DFT results

CaY3Fe in Pm-3m
functional: r²SCAN
reflectance (450 nm): 51 %
reflectance (550 nm): 53 %
reflectance (633 nm): 58 %
reflectance (650 nm): 57 %

In2Se2S in #109, Se on the In site, defect formation energy minimized over growth conditions
functional: r²SCAN+rVV10 with HSE06 band edges
remark: further charges may be stable
formation energy with Fermi level in mid gap: 1.34 eV

Mg3Ga4Al4 in Immm
functional: r²SCAN
unscreened plasma energy of free electrons: 5.74 eV
least unscreened plasma energy over polarisations: 5.05 eV
lowest plasmon: 14.05 eV
plasmonic quality −ε1/ε2 at 633 nm: 0.41
sunlight absorbed by an opaque piece: 26 %
daylight through a 10 nm film: 10 %

C12H12Br2N2Zn in #2
functional: r²SCAN+rVV10
field gradient Vzz (Zn): -2.58 ×10²¹ V/m²
field gradient's asymmetry (Zn): 0.76
quadrupole coupling size (Zn): 7.61 MHz
highest NQR line (Zn): 2.10 MHz

Sb8Se3 in #166, gap: HSE06, wavelength: 248, period: 100, width: 30, height: 150
functional: r²SCAN, with independent particles
film's refractive index n at 248 nm: 0.92
film's extinction coefficient k at 248 nm: 2.31

YScNb2Ge2 in P4mm
functional: r²SCAN
mean Bader basin volume (Y): 16.5 Å³
mean Bader basin volume (Sc): 13.2 Å³
mean Bader basin volume (Nb): 17.7 Å³
mean Bader basin volume (Ge): 27.9 Å³

zinc indium tin oxide (ZnIn2SnO6) in #146, evaluated at temperature T = 600 K
functional: r²SCAN
frequency below which heat is carried in 100 nm grains (50%): 70 cm-1
frequency below which heat is carried in 100 nm grains (90%): 188 cm-1

Sc6Sn2O in P-3m1
functional: r²SCAN
surface energy of the lowest termination of the easiest face: 1.01 J/m²
work function of the lowest termination of the easiest face: 3.66 eV

ordered Ga0.75Al0.25N in #6
functional: r²SCAN+rVV10
bulk modulus: 204 GPa

Os (0001)/trigonal SiO2 (01-11)
functional: r²SCAN+rVV10
shortest distance across: 2.00 Å
interface dipole: 0.55 eV

F-43m InAs(111)A on Pnma MgB4(100)
functional: r²SCAN+rVV10
work of separation: 0.82 J/m²
shortest distance across: 2.64 Å

CsS2AtO8 in #12
functional: r²SCAN
nearest neighbours (S–O): 1.44 Å
nearest neighbours (At–O): 2.21 Å
nearest neighbours (Cs–O): 3.22 Å